When LiBH4 (space group F-43m) is calculated with r2SCAN+D4, the unit cell volume (Z = 4) is 184.3 Å³ and the volume per atom is 7.680 Å³.
We ran DFT-PBEsol on In3AlP3As (space group Cm) and found that its unit cell volume (16 atoms) is 394.5 Å³.
We ran DFT (LDA) on Ba1 O6 Pb1 Sn2 (space group No. 123) and found that its conventional cell volume is 134.9 Å³ and its number of formula units Z is 1.
When Bi1 In2 P1 (space group No. 115) is calculated with PBEsol+D3, the cell volume V is 121.2 Å³ and the number of formula units Z is 1.
We ran r2SCAN+rVV10 on Au3 Cs1 Se2 (space group No. 164) and found that its volume of the conventional unit cell is 175.9 Å³ and its number of formula units Z is 1.
When Co1 Mo1 N3 Sr1 (space group No. 2) is calculated with DFT-r2SCAN, the conventional cell volume is 172.3 Å³ and the number of formula units Z is 2.
We ran r2SCAN+SOC on Ag2In3Sn3 (space group C222) and found that its unit cell volume is 385.3 Å³, its number of formula units Z is 2 and its volume per atom is 24.08 Å³.
We ran WC on As1 Ba4 Br1 Te2 (space group No. 139) and found that its unit cell volume (16 atoms) is 638.4 Å³ and its volume per atom is 39.90 Å³.
We ran rev-vdW-DF2 on phosphorus(III) oxide (P2O3) (space group No. 11) and found that its cell volume V (20 atoms) is 299.6 Å³.
When trilithium arsenide (Li3As) (space group No. 223) is calculated with DFT (LDA), the unit-cell volume (8 atoms) is 111.0 Å³.
When rhombohedral lanthanum orthochromite is calculated with PET-OMat-S (machine-learned potential), the unit cell volume (hexagonal axes) is 366.7 Å³ and the number of atoms in the cell is 30.
We ran r2SCAN+D3(BJ) on Nb1 S8 Ta2 Ti1 (space group No. 25) and found that its unit-cell volume is 235.2 Å³ and its number of atoms in the cell is 12.
We ran MACE-MPA-0 (machine-learned potential) on Al3 C3 Hf1 Si1 (space group No. 160) and found that its conventional cell volume (hexagonal axes) is 297.1 Å³ and its number of formula units Z is 3.
We ran SevenNet-0 (machine-learned potential) on As1 La1 P1 Rh2 (space group No. 107) (remark: doubtful: it relaxed to a cell whose proportions differ from the given one's by over 8%) and found that its unit cell volume (Z = 2) is 182.9 Å³ and its volume per atom is 18.29 Å³.
When Au1 Cu2 (space group No. 63) is calculated with DFT-PBEsol, the cell volume is 159.8 Å³, the number of formula units Z is 4 and the volume per atom is 13.32 Å³.
When PbSiGe6 (space group I-4) is calculated with PET-OMat-S (machine-learned potential), the unit-cell volume is 407.4 Å³ and the number of formula units Z is 2.
When Pb2 S3 Sn1 (space group No. 71) is calculated with DFT-r2SCAN, the unit cell volume (12 atoms) is 311.7 Å³ and the volume per atom is 25.98 Å³.
We ran r2SCAN+U on Cr1 F6 Fe1 In1 (space group No. 119) and found that its unit cell volume (Z = 2) is 260.6 Å³.
When Co1 Ga3 N20 O56 (space group No. 5) is calculated with r2SCAN+rVV10, the cell volume is 1933 Å³, the number of formula units Z is 2 and the volume per atom is 12.08 Å³.
When Ge1 Ir1 (space group No. 62) is calculated with PBE0, the unit cell volume (8 atoms) is 122.9 Å³.
When Mg1 Mn1 Sn1 (space group No. 129) is calculated with AM05, the unit cell volume (6 atoms) is 113.3 Å³.
We ran optB88-vdW on lanthanum tungsten nitride (LaWN3) (space group No. 63) and found that its volume of the conventional unit cell (20 atoms) is 309.1 Å³.
When Fe2NiPd (space group P4/mmm) is calculated with DFT-r2SCAN, the unit-cell volume (Z = 1) is 49.84 Å³.
When Sn1 Ti2 Zn1 (space group No. 123) is calculated with DFT-r2SCAN, the cell volume is 68.85 Å³ and the number of formula units Z is 1.
We ran DFT (LDA) on Heusler ScNi2Sn and found that its cell volume V (Z = 4) is 227.0 Å³.
When Hf2ZrNiPd3As4 (space group Pm) is calculated with DFT-r2SCAN, the unit cell volume (11 atoms) is 192.3 Å³ and the volume per atom is 17.48 Å³.
When K2AuBi (space group F-43m) is calculated with DFT-PBE, the volume of the unit cell is 481.8 Å³, the number of atoms in the cell is 16 and the volume per atom is 30.11 Å³.
When Rh4Sn7Pb (space group P-43m) is calculated with DFT-PBEsol, the unit cell volume is 256.3 Å³, the number of atoms in the cell is 12 and the volume per atom is 21.36 Å³.
When zinc-blende CdS (space group F-43m) is calculated with DFT-PBE, the unit-cell volume is 208.2 Å³, the number of atoms in the cell is 8 and the volume per atom is 26.02 Å³.
When LiVO(AsO4) (space group Pnma) is calculated with r2SCAN+U, the unit cell volume is 363.2 Å³ and the number of formula units Z is 4.
When YPd2Sn (space group Fm-3m) is calculated with DFT-HSE06, the volume of the conventional unit cell is 307.8 Å³, the number of formula units Z is 4 and the volume per atom is 19.24 Å³.
When dicobalt arsenide (Co2As) (space group No. 189) is calculated with DFT-r2SCAN, the cell volume (Z = 12) is 436.0 Å³ and the volume per atom is 12.11 Å³.